Computed values

Formula, Space group, Functional, Heat of fusion by a potential corrected by DFT [kJ/mol], ΔV/V on melting (DFT-corrected MLIP) [%], Tm [K]
Pd₅In₃, #55, "PET-MAD corrected by r2SCAN, by thermodynamic integration", 118.4, 6.1, 1245